{"compound": "Zr2CuH2", "space_group": "I4/mmm, No. 139", "method": "r2SCAN", "lowest optical-branch frequency at the BZ center (negative for an imaginary mode) [cm^-1]": 126.9}
{"compound": "Pb2GeO4", "space_group": "P1, No. 1", "system": "using the SnPb2O4 cell parameters", "method": "rVV10", "lowest optical-branch frequency at the BZ center (negative for an imaginary mode) [cm^-1]": 43.25}